DFT results

Crystal & Space group & System & Theory & Remark & Result & measured \\
\hline
CsTbCdSe$_3$ & No. 63 & - & r2SCAN+rVV10 & 4f levels left out & energy above the convex hull 0.0 meV per atom; ρ 5.70 g/cm^3 & density 5.682 g/cm³ (orthorhombic, 153 K, X-ray density) \\
Al$_2$SnO$_4$F$_2$ & No. 62 & 600 K & DFT-r2SCAN & - & third- to second-order force ratio F$_3$/F$_2$ in percent at classical thermal displacements 19; percentage contribution of four-phonon processes to the scattering of heat-carrying phonons 6; wave-like tunneling share of κ$_L$ in percent 19 & - \\
Ta$_8$Os$_3$Ir$_5$Be$_3$Al$_3$Sn$_5$ & No. 160 & - & DFT-r2SCAN & - & mean atomic volume 17 Å³/atom & - \\
SbAsTeSe2 & R3m & N on Te's site, in the growth that favours it most & r2SCAN+rVV10 with HSE06 band edges & - & defect formation energy ΔH$_D$,q (q = 0, E$_F$ = E$_V$) 3.07 eV; defect formation energy ΔH$_D$,q (q = -1, E$_F$ = E$_V$) 3.07 eV & - \\
Nb$_4$Ni$_2$N & No. 227 & - & DFT-r2SCAN & - & ħΩ_p 2.0 eV; rms Fermi velocity 0.20 ×10⁶ m/s; spin-summed density of states at the Fermi energy 0.54 per eV per atom; λ$_e$-ph 0.34; transport electron-phonon coupling constant 0.35; λ$_{tr}$-weighted median phonon energy 20 meV & - \\
Sr$_8$RuPt$_3$ & No. 221 & - & DFT-r2SCAN & - & DOS within ~0.4 eV of E$_F$ 0.709 states/eV per atom; Voigt–Reuss–Hill shear modulus 14.39 GPa; Hill-averaged Young's modulus 38.02 GPa; second-order elastic constant C$_{11}$ 83.02 GPa; second-order elastic constant C$_{12}$ 11.70 GPa; second-order elastic constant C$_{44}$ 7.00 GPa & - \\
BaRhBiSb & No. 63 & - & r2SCAN+rVV10 & - & Rh–Sb nearest-neighbor distance 2.66 Å; Rh–Bi nearest-neighbor distance 2.70 Å; Ba–Sb nearest-neighbor distance 3.59 Å & - \\
Cu$_3$AsTe$_4$ & No. 121 & - & DFT-r2SCAN & - & shear modulus 22 GPa; modulus of elasticity in tension 59 GPa & - \\
Sr2La2Cu3FeO10 & Pbam & - & r2SCAN+U & - & maximum local moment m$_{max}$ 3.82 Bohr magnetons; μ$_{0M}$ 0.00 T; absolute spin polarisation at the Fermi level 0.00 %; energy change from FM to the most stable non-FM ordering -137 meV per magnetic atom & - \\
brownmillerite Sr$_2$In$_2$O$_5$ & - & - & DFT-r2SCAN & - & frequency of the lowest Γ-point optical mode (negative values denote imaginary frequencies) 76.05 cm⁻¹; relative permittivity ε$_r$ (electronic contribution, averaged over directions) 3.860; mean long-wavelength refractive index 1.965 & - \\
SrPdZn$_6$ & No. 123 & - & DFT-r2SCAN & - & CIE L* 91; colour parameter a* 0.00; b* value 6; C* (CIELAB color) 6 & - \\
Cu$_2$AlSe$_2$S & No. 9 & - & DFT-r2SCAN & - & shear modulus 25.4 GPa; modulus of elasticity in tension 68.6 GPa; Poisson's ratio ν 0.35; ρ 4.73 g/cm^3; bulk modulus under hydrostatic loading 76.1 GPa; universal anisotropy index A^U 1.1 & - \\
Zr$_9$Ni$_{11}$ & No. 87 & - & DFT-r2SCAN & - & per-atom electron population of the occupied Zr(4d) states 3.2; mean energy of the filled zirconium 4d states measured from the Fermi level -2.54 eV; per-atom electron population of the occupied Ni(3d) states 8.8; mean energy of the filled nickel 3d states measured from the Fermi level -2.26 eV & - \\
LiBaAs & P-6m2 & - & r2SCAN+rVV10 & - & magnitude of the Ba quadrupole coupling constant 57.3 MHz; highest-frequency Ba NQR line 28.7 MHz; main component V$_{zz}$ of the EFG tensor at As 2.11 ×10²¹ V/m²; asymmetry parameter η of the As EFG tensor 0.00; magnitude of the As quadrupole coupling constant 15.8 MHz; highest-frequency As NQR line 7.92 MHz & - \\
amorphous Ge38Te62 & - & - & r2SCAN+D3 & a learned potential made the glass & E$_{form}$ 0.049 eV/atom & - \\
HfZrPdAg & P4mm & - & DFT-r2SCAN & - & main component V$_{zz}$ of the EFG tensor at Hf 11.9 ×10²¹ V/m²; asymmetry parameter η of the Hf EFG tensor 0.00; magnitude of the Hf quadrupole coupling constant 971 MHz; highest-frequency Hf NQR line 208 MHz; main component V$_{zz}$ of the EFG tensor at Zr 3.66 ×10²¹ V/m²; asymmetry parameter η of the Zr EFG tensor 0.00 & - \\